Simulation summary

Crystal	Space group	Case	Method	Average volume per atom [Å3/atom]
Sc2HfIr2	P-3m1, #164	+0.75% uniaxial deformation along [11-20]	BLYP	20.6
Al7P2As3Sb2	R3m, #160	-	PET-OMAD-S+D3(BJ) (machine-learned potential)	23.1